Formula  Space group  Method  Remark  Result
MgMnFeO₄ (magnesium manganese iron oxide)  Pmn2₁  PBE+U  -  unit-cell volume (Z = 4) 313.6 Å³
Fe2Pt3Pd2  C2/m  DFT-PBEsol  -  unit-cell volume 196.8 Å³; number of atoms in the cell 14; volume per atom 14.06 Å³
Rb₂NbSeI₂Br₃  Fmm2  DFT-PBEsol  -  cell volume V (Z = 4) 1234 Å³
Ta₂W₂Se₇Te  P3m1  PBE+D3(BJ)  -  volume of the unit cell 253.4 Å³; number of atoms in the cell 12
In₂ZrSi₃O₉  P6₃/m  DFT-HSE06  -  unit cell volume (30 atoms) 438.9 Å³
RbNa₃WO₅ (rubidium sodium tungsten oxide)  C2/m  DFT-r2SCAN  -  volume of the unit cell (Z = 4) 602.4 Å³
Ag₂HgSiTe₂Se₂  Pc  DFT-r2SCAN  -  unit cell volume 456.2 Å³; number of formula units Z 2; volume per atom 28.51 Å³
IrSi (iridium silicide)  Pm-3m  DFT (LDA)  -  cell volume (Z = 1) 26.19 Å³
Ra₈Hg₄Sn₃Bi intermetallic  Pm-3m  DFT-r2SCAN  -  unit cell volume 657.6 Å³; number of formula units Z 1
ZnSe  R3m  DFT-PBEsol  -  cell volume (hexagonal axes) 538.0 Å³; number of formula units Z 12
C15 PuNi₂  Fd-3m  rMS-RPBEl  -  volume of the conventional unit cell (Z = 8) 342.9 Å³
W₂Co₃Ag intermetallic  R-3m  DFT-PBE  -  unit cell volume (hexagonal axes, Z = 3) 242.4 Å³
Sb₂Te₃  R-3m  CHGNet 0.3.0+D3(BJ) (machine-learned potential)  -  unit cell volume (hexagonal axes, Z = 3) 474.2 Å³
Ga4Al2P3As3  Cm  GFN1-xTB (tight binding)  -  unit-cell volume 542.0 Å³; number of atoms in the cell 24
Mg2HgF6  P42/mnm  DFT-r2SCAN  -  unit cell volume (18 atoms) 227.7 Å³
AlBN₂  R3m  MACE-MPA-0 (machine-learned potential)  -  unit cell volume (hexagonal axes, 12 atoms) 99.68 Å³
LTO Nd₂NiO₄  -  r2SCAN+U  -  unit cell volume (Z = 4) 367.1 Å³
SrAuSe₂ (strontium gold selenide)  C2/m  DFT (LDA)  doubtful: the cells may differ in a second way, such as a distortion that only some of them made, so their differences needn't come from the stated change  cell volume V 195.1 Å³; number of formula units Z 2
PdSc₃O₆ (palladium scandium oxide)  R-3  DFT-r2SCAN  -  conventional cell volume (hexagonal axes) 715.8 Å³; number of formula units Z 6
Tm₈C₃S₆  P-31m  DFT-r2SCAN  -  cell volume 331.5 Å³; number of atoms in the cell 17
CdSnO2  I4mm  DFT (LDA)  -  unit cell volume (8 atoms) 139.7 Å³
In3P2As  P3m1  MACE-MPA-0+D3(BJ) (machine-learned potential)  -  cell volume (Z = 1) 160.8 Å³; volume per atom 26.80 Å³
In₃As₂P  Cmc2₁  DFT-r2SCAN  -  unit cell volume (24 atoms) 660.7 Å³; volume per atom 27.53 Å³
SiSn  P3m1  PET-MAD-S 1.6 (machine-learned potential)  -  cell volume V 547.9 Å³; number of atoms in the cell 20